Simulation summary

half-Heusler TiPtGe in F-43m, +2% uniaxial strain along [111]
functional: r2SCAN
total energy per atom referenced to zero strain: 4.692 meV/atom
tension-positive uniaxial stress: 4.374 GPa

tetragonal PtS, under uniaxial strain of -1.5% in the [100] direction
functional: revTPSS
total energy per atom referenced to zero strain: 1.814 meV/atom
tension-positive uniaxial stress: -2.055 GPa

SnCdPb₃S₅ in R3m, +1% [0001] uniaxial strain, lateral dimensions fixed
functional: r2SCAN
total energy per atom referenced to zero strain: 0.699 meV/atom
tension-positive uniaxial stress: 0.904 GPa

K6AsBi in P-6m2, +1% biaxial strain in the (10-10) plane, other dimensions held
functional: WC
total energy per atom referenced to zero strain: 0.822 meV/atom
direction-averaged in-plane stress σip (positive for tension): 0.310 GPa

stannite-type CdCu₂SiTe₄, +1.5% (001) biaxial strain, out-of-plane dimension fixed
functional: r2SCAN
total energy per atom referenced to zero strain: 4.475 meV/atom
direction-averaged in-plane stress σip (positive for tension): 1.650 GPa

SnO in Pmn21, +2.25% shear strain between [100] and [010]
functional: rVV10
total energy per atom referenced to zero strain: 0.117 meV/atom
shear stress: 0.091 GPa

TaKO₃ in Pm3̄m, [110], [001] shear strain component = +3.6%
functional: AM05
total energy per atom referenced to zero strain: 5.273 meV/atom
shear stress: 3.758 GPa

Ag₃GeF₇ in R3m, under uniaxial strain of -1.5% in the [112̄0] direction
functional: PBEsol
total energy per atom referenced to zero strain: 0.357 meV/atom
tension-positive uniaxial stress: -0.622 GPa

ZnCa₃O₄ in Cmmm, under uniaxial strain of -0.8% in the [001] direction
functional: rigid-ion Morse (force field)
total energy per atom referenced to zero strain: 0.337 meV/atom
tension-positive uniaxial stress: -1.067 GPa

Cu₈Ag in I4/mmm, ε_biax = +2.4% in the (001) plane
functional: PBEsol
remark: doubtful
total energy per atom referenced to zero strain: 3.875 meV/atom

Ag5Cu3 in I4mm, -2% uniaxial strain along [100]
functional: PET-OMAD-S (machine-learned potential)
total energy per atom referenced to zero strain: 1.402 meV/atom
tension-positive uniaxial stress: -1.382 GPa

Cs2SnCl2I2 in I4/mmm, +1.6% biaxial strain in the (100) plane
functional: LDA
total energy per atom referenced to zero strain: 2.631 meV/atom
direction-averaged in-plane stress σip (positive for tension): 0.653 GPa

AuLaSO₂ in P2₁, ε_biax = -3.6% in the (001) plane
functional: PBEsol
total energy per atom referenced to zero strain: 14.83 meV/atom
direction-averaged in-plane stress σip (positive for tension): -3.444 GPa

NiPd₃Fe₄ in I4/mmm, ε_biax = -1.6% in the (001) plane
functional: SevenNet-l3i5 (machine-learned potential)
total energy per atom referenced to zero strain: 5.158 meV/atom
direction-averaged in-plane stress σip (positive for tension): -4.096 GPa

Ga₃In₂P₄Sb in R3m, ε_biax = +1.6% in the (0001) plane
functional: PET-MAD-S 1.6 (machine-learned potential)
total energy per atom referenced to zero strain: 5.046 meV/atom
direction-averaged in-plane stress σip (positive for tension): 2.077 GPa

WC-type RuB, ε_biax = +2% in the (101̄0) plane
functional: PET-OMAD-S (machine-learned potential)
total energy per atom referenced to zero strain: 13.83 meV/atom
direction-averaged in-plane stress σip (positive for tension): 11.23 GPa

Sn₃Rh₂RuU₃ in P6̄, ε_biax = +1.5% in the (0001) plane
functional: MACE-MPA-0 (machine-learned potential)
total energy per atom referenced to zero strain: 3.805 meV/atom
direction-averaged in-plane stress σip (positive for tension): 1.851 GPa

TiGeSe in P4/nmm, +1% [100] uniaxial strain, lateral dimensions fixed
functional: r2SCAN
total energy per atom referenced to zero strain: 1.034 meV/atom
tension-positive uniaxial stress: 2.149 GPa

PtZrGe in Pnma, ε_biax = -1% in the (001) plane
functional: PET-OMat-S (machine-learned potential)
total energy per atom referenced to zero strain: 3.201 meV/atom
direction-averaged in-plane stress σip (positive for tension): -2.996 GPa

RhLiCs₂F₆ in P3̄m1, under uniaxial strain of -2% in the [112̄0] direction
functional: r2SCAN
total energy per atom referenced to zero strain: 1.209 meV/atom
tension-positive uniaxial stress: -0.865 GPa

VCsS₂ in C2/c, under uniaxial strain of -1% in the [010] direction
functional: SevenNet-l3i5 (machine-learned potential)
total energy per atom referenced to zero strain: 0.133 meV/atom
tension-positive uniaxial stress: -0.136 GPa

Ga₄NP₂As in Cm, under uniaxial strain of -1.5% in the [001] direction
functional: GFN1-xTB (tight binding)
total energy per atom referenced to zero strain: 1.405 meV/atom
tension-positive uniaxial stress: -1.466 GPa

LaMnIn5 in P4/mmm, -0.5% biaxial strain in the (100) plane
functional: PET-OMat-S (machine-learned potential)
total energy per atom referenced to zero strain: 0.434 meV/atom
direction-averaged in-plane stress σip (positive for tension): -0.554 GPa

Mo₂HfO₈ in P3̄m1, ε_biax = -1.2% in the (0001) plane
functional: vdW-DF
remark: doubtful: it relaxed to a cell whose proportions differ from the given one's by over 8%
total energy per atom referenced to zero strain: 1.740 meV/atom
direction-averaged in-plane stress σip (positive for tension): -1.391 GPa

3R-MoS₂ in R3m, under uniaxial strain of +3% in the [112̄0] direction
functional: r2SCAN+D3(BJ)
total energy per atom referenced to zero strain: 9.664 meV/atom
tension-positive uniaxial stress: 5.753 GPa

In₃Zn₃Co₃Zr₂Hf in Imm2, ε_biax = +1.5% in the (001) plane
functional: PET-MAD-S 1.6 (machine-learned potential)
total energy per atom referenced to zero strain: 3.249 meV/atom
direction-averaged in-plane stress σip (positive for tension): 2.146 GPa

AlZn₂MgCa in I4̄m2, ε_biax = -1.5% in the (001) plane
functional: PET-OMat-S (machine-learned potential)
total energy per atom referenced to zero strain: 1.886 meV/atom
direction-averaged in-plane stress σip (positive for tension): -1.028 GPa

Tl₃AlNi₆Y₂ in C2/m, +3% (100) biaxial strain, out-of-plane dimension fixed
functional: PET-OMat-S (machine-learned potential)
total energy per atom referenced to zero strain: 20.09 meV/atom
direction-averaged in-plane stress σip (positive for tension): 5.598 GPa

Ni₅Ir in P6̄2m, ε_biax = -0.75% in the (0001) plane
functional: LDA
total energy per atom referenced to zero strain: 1.788 meV/atom
direction-averaged in-plane stress σip (positive for tension): -3.849 GPa

Fe3CoNi8 in Cmmm, +1% biaxial strain in the (001) plane
functional: PET-OMat-S (machine-learned potential)
total energy per atom referenced to zero strain: 1.695 meV/atom
direction-averaged in-plane stress σip (positive for tension): 2.382 GPa

pseudobrookite-type TiAl₂O₅, +2% [001] uniaxial strain, lateral dimensions fixed
functional: r2SCAN
total energy per atom referenced to zero strain: 3.660 meV/atom
tension-positive uniaxial stress: 5.562 GPa

Al₇InN₅AsP₂ in Pm, under uniaxial strain of +2% in the [010] direction
functional: r2SCAN+D3(BJ)+SOC
total energy per atom referenced to zero strain: 2.950 meV/atom
tension-positive uniaxial stress: 3.486 GPa